DFT results

[PET-OMAD-S (machine-learned potential)] Al4N2AsSb (Pmm2) (remark: doubtful: it relaxed to a cell whose proportions differ from the given one's by over 8%): unit-cell volume (Z = 1) = 132.6 Å³, volume per atom = 16.58 Å³
[PBEsol] α-germanium telluride: unit-cell volume (hexagonal axes) = 157.2 Å³, number of formula units Z = 3
[r2SCAN] Mg2HfO4 (Imma): unit-cell volume (Z = 4) = 327.7 Å³, volume per atom = 11.70 Å³
[PBE] B2 NiSi (Pm-3m): unit-cell volume = 22.82 Å³, number of atoms in the cell = 2